Calculated properties

r2SCAN run on CuAgBaS2 in P4/nmm finished: unit cell volume = 209.2 Å³, number of formula units Z = 2
r2SCAN run on KNa3B32P36 in P-4m2 finished: unit-cell volume (72 atoms) = 924.5 Å³
PBEsol run on M-type TaLuO4 in C2/c finished: unit-cell volume = 282.2 Å³, number of formula units Z = 4, volume per atom = 11.76 Å³
r2SCAN run on Na2AgAl13Te20 in P1 finished: volume of the unit cell (36 atoms) = 1167 Å³
PBEsol run on kesterite SnNiCu2S4 finished: unit cell volume = 293.9 Å³, number of formula units Z = 2, volume per atom = 18.37 Å³
r2SCAN+U run on InMn2SbO6 in P1 finished: unit-cell volume = 249.6 Å³, number of atoms in the cell = 20
HSEsol run on Bi2MgCa2 in Cmc2_1 finished: unit cell volume = 612.4 Å³, number of formula units Z = 4, volume per atom = 30.62 Å³
PET-OMat-S (machine-learned potential) run on ZnPdSr in P-6m2 finished: cell volume V = 73.95 Å³, number of formula units Z = 1
r2SCAN run on ZnNi7 in Fm-3m (remark: doubtful) finished: unit cell volume = 344.2 Å³, number of formula units Z = 4
PET-OMAD-S (machine-learned potential) run on HfZnO3 in I4/mcm finished: volume of the unit cell = 240.2 Å³, number of formula units Z = 4, volume per atom = 12.01 Å³
r2SCAN run on K2Si4O9 in C2 finished: volume of the unit cell (30 atoms) = 481.2 Å³
rVV10 run on TiCsS2 in R3m finished: cell volume (hexagonal axes, 12 atoms) = 287.8 Å³
r2SCAN run on Ni6BBi2 in Fm-3m finished: unit cell volume (36 atoms) = 469.1 Å³
r2SCAN+rVV10 run on cubic FeSe2 finished: cell volume V (Z = 4) = 189.8 Å³
r2SCAN run on GaPdSc in Pnma finished: volume of the unit cell = 206.9 Å³, number of formula units Z = 4
EAM (force field) run on Ag3Au5 in I4/mmm finished: cell volume V (Z = 2) = 268.2 Å³
r2SCAN+U run on V4Mg2O9 in C2/c finished: volume of the conventional unit cell = 595.8 Å³, number of atoms in the cell = 60, volume per atom = 9.930 Å³
PET-OMat-S (machine-learned potential) run on Ce2NOCl in P21/m finished: cell volume = 197.7 Å³, number of atoms in the cell = 10
r2SCAN+U run on NiNa2IO6 in C2 finished: cell volume V = 244.8 Å³, number of formula units Z = 2
PET-OMAD-S (machine-learned potential) run on Sc2GaN3 in P-3m1 finished: cell volume = 63.33 Å³, number of formula units Z = 1
r2SCAN+rVV10 run on MnBrCl in C2/m finished: unit-cell volume = 294.7 Å³, number of atoms in the cell = 12
HSE06 run on HgZnTeSe in Cm finished: unit-cell volume = 462.4 Å³, number of atoms in the cell = 16, volume per atom = 28.90 Å³
r2SCAN run on AuCo2FeN in P4/mmm finished: unit cell volume = 56.80 Å³, number of atoms in the cell = 5
LDA run on VS2 in P-3m1 finished: volume of the unit cell (3 atoms) = 46.34 Å³, volume per atom = 15.45 Å³
r2SCAN run on PbHgNi3S2 in R-3m finished: conventional cell volume (hexagonal axes) = 365.4 Å³, number of formula units Z = 3
r2SCAN+rVV10 run on TlV3O12Se2 in P6_3 finished: conventional cell volume = 487.1 Å³, number of atoms in the cell = 36
PBE run on Ta2LiKO6 in R32 finished: unit cell volume (hexagonal axes) = 369.9 Å³, number of formula units Z = 3
LDA run on Mg5STe4 in R3m finished: unit cell volume (hexagonal axes) = 905.6 Å³, number of formula units Z = 3
PET-MAD-S 1.6 (machine-learned potential) run on Hg2Zn3SSe4 in R3m finished: cell volume V (hexagonal axes, 30 atoms) = 741.3 Å³
r2SCAN run on OsLiO2Cl2 in I-4m2 finished: volume of the conventional unit cell = 210.4 Å³, number of atoms in the cell = 12, volume per atom = 17.53 Å³
SevenNet-0 (machine-learned potential) run on VTaSc2O8 in Amm2 finished: unit-cell volume = 340.0 Å³, number of atoms in the cell = 24, volume per atom = 14.17 Å³
r2SCAN+U run on V2Ni2SrO8 in I4_1cd finished: volume of the conventional unit cell (Z = 8) = 1237 Å³